hollandite titania by DFT-HSE06 => conventional cell volume 305.0 Å³, number of formula units Z 8, volume per atom 12.71 Å³